At the DFT-PBEsol level, NaBaCoH6 [F-43m] shows a net moment of 0.00 μB/formula unit.
At the r2SCAN+U level, CsFeMo2O8 [P-3] shows a net magnetic moment of 0.00 μB per formula unit.
According to DFT-r2SCAN, Tc4Pt5B [R3m] has a magnetic moment of 0.00 μB/formula unit.
According to DFT-PBEsol, UFe2SiC [Cmcm] has a net magnetic moment of 0.76 μB/formula unit.
At the r2SCAN+U level, Pr2NiCoO6 [P21/c] (remark: 4f moments left out) shows a total spin moment of 3.0 μB/formula unit.
According to r2SCAN+rVV10, Li2PbS3 [Cmc21] has a magnetic moment of 0.00 μB per formula unit.
According to r2SCAN+rVV10, Na2CdBr4 [Pbam] has a net moment per formula unit of 0.00 μB.
At the DFT (LDA) level, Rh4NiCu [P3m1] (remark: another spin order may be lower) shows a net moment of 1.15 μB/formula unit.
At the DFT-r2SCAN level, K2UTcO6 [R-3m] shows a net moment of 0.00 μB/formula unit.
According to DFT-HSE06, CoTeO3 [Pnma] has a net magnetic moment of 0.00 μB/formula unit.
At the DFT-PBEsol level, Pd3HgCd2 [P4/mmm] shows a net magnetic moment per formula unit of 0.00 μB.
At the DFT-r2SCAN level, LuMn2Ge2 [Fmmm] (remark: another spin order may be lower) shows a magnetic moment of 7.04 μB/formula unit.
At the DFT-HSE06 level, HfVW2O10 [Cm] (remark: another spin order may be lower) shows a net moment of 0.99 μB/formula unit.
According to DFT-r2SCAN, Li2WSiN4 [I-4] has a total spin moment of 0.00 μB per formula unit.
According to DFT-r2SCAN, PrMg [Pm-3m] (remark: 4f moments left out) has a net moment of 0.00 μB per formula unit.
According to DFT-r2SCAN, Ti3RhGa2 [P4/mmm] has a magnetic moment of 0.00 μB per formula unit.
At the rev-vdW-DF2 level, ZrMo2 Laves phase shows a total magnetic moment of 0.00 μB/formula unit.
According to DFT-PBE, Lu3O3(BO3) [P21/m] has a net moment of 0.00 μB/formula unit.
According to DFT-r2SCAN, LiPaO3 [Pmmn] has a net magnetic moment per formula unit of 0.00 μB.
According to DFT-PBEsol, Ti3MnPt12 [Im-3m] (remark: another spin order may be lower) has a net moment of 4.99 μB/formula unit.
At the DFT-PBE level, K2SbAs2 [C2/m] shows a net magnetic moment of 0.00 μB/formula unit.
According to DFT-HSE06, Cu2ZnTiS4 [P-42m] has a net moment of 0.00 μB per formula unit.
At the r2SCAN+rVV10 level, TlMg2SbO6 [R-3] shows a net magnetic moment per formula unit of 0.00 μB.
According to DFT-r2SCAN, BaCd2P2 [P63/mmc] has a total magnetic moment of 0.00 μB/formula unit.